r2SCAN run on Y2CuGa (P4/mmm) finished: minimum yttrium–copper bond distance d_min = 3.01 Å, minimum yttrium–gallium bond distance d_min = 3.09 Å
r2SCAN run on Ni5B3 (I4/mcm) finished: smallest boron–boron separation d_min = 1.79 Å, minimum nickel–boron bond distance d_min = 2.05 Å